At the r2SCAN level, hexagonal Dy<sub>3</sub>WO<sub>6</sub>(BO<sub>3</sub>) in P6<sub>3</sub> shows a hole effective mass in the ab plane of 7.2 m_0 and a m*<sub>h</sub>,∥c of 1.6 m_0.

According to r²SCAN+rVV10, rhombohedral sodium thallium lead chloride (Na<sub>3</sub>Tl<sub>3</sub>PbCl<sub>8</sub>) in R-3m has a hole effective mass in the ab plane of 2.8 m_0 and a m*<sub>h</sub>,∥c of 2.6 m_0.